CuGe2P3 (space group Cc) was studied in r²SCAN+D3(BJ)-ATM, where its cell volume V (24 atoms) equals 453.4 Å³. Within r²SCAN, LaFeSi (space group P4/nmm) is found to have a unit-cell volume (6 atoms) of 120.5 Å³. Within PBE, AlB2-type TaB2 (space group P6/mmm) is found to have a cell volume V of 27.65 Å³, a number of atoms in the cell of 3 and a volume per atom of 9.218 Å³. SbOI (space group P4/nmm) was studied in r²SCAN+D3(BJ), where its cell volume (Z = 2) equals 138.0 Å³.